Simulation summary

Sc4MnZn3 [P4/mmm] | r²SCAN | permittivity at 633 nm (ε1) 0.71 | permittivity at 633 nm (ε2) 13
Ca2Pd4AlGe3 [P-4m2] | r²SCAN | permittivity at 633 nm (ε1) -10 | permittivity at 633 nm (ε2) 13
Y2Rh4Ga3 [Cmce] | r²SCAN | permittivity at 633 nm (ε1) -2.1 | permittivity at 633 nm (ε2) 23
Y2MgNi2 [Immm] | r²SCAN | permittivity at 633 nm (ε1) -3.7 | permittivity at 633 nm (ε2) 18